DFT results

full-Heusler AlRu$_2$Ti
functional: LAK
volume of the unit cell: 229.5 Å³
number of formula units Z: 4
volume per atom: 14.34 Å³

rhombohedral MoS$_8$W$_3$ in R3m, #160
functional: SevenNet-0+D3(BJ) (machine-learned potential)
volume of the unit cell (hexagonal axes): 623.8 Å³
number of formula units Z: 3
volume per atom: 17.33 Å³

monoclinic MgO$_8$Si$_2$Zn$_3$ in Cm, #8
functional: PBEsol
unit-cell volume: 249.7 Å³
number of atoms in the cell: 28
volume per atom: 8.919 Å³

cubic NbW$_3$ in Fm$\bar{3}$m, #225
functional: vdW-DF2
cell volume (Z = 4): 279.1 Å³